Calculated properties

According to r2SCAN+U, Ni2MnCl6 (space group P-31m) (remark: the magnetic order is undecided) has a magnetic moment of 0.00 μB/formula unit.
At the LDA (VWN) level, FeNi₂HgN (space group P4/mmm, no. 123) (remark: another spin order may be lower) shows a magnetic moment of 2.10 μB/formula unit.
According to DFT (r2SCAN), Y6Co6Ni16Sn (space group Fm-3m) has a net moment of 13.40 μB/formula unit.
According to DFT (r2SCAN), Ti2MnNiPd2Al2 (space group P-4m2) has a total magnetic moment of 0.00 μB per formula unit.
At the DFT (r2SCAN) level, CoPd (space group P3m1) (remark: another spin order may be lower) shows a magnetic moment of 2.28 μB/formula unit.
According to hybrid DFT (HSE06), CaLaNb₂O₃N₃ (space group Pm, no. 6) has a magnetic moment of 0.00 μB/formula unit.
According to DFT-PBE, MnTi2O4 (space group Fd-3m) (remark: another spin order may be lower) has a net magnetic moment of 3.39 μB per formula unit.
At the DFT-PBEsol level, C54 NbSi₂ shows a total spin moment per formula unit of 0.00 μB.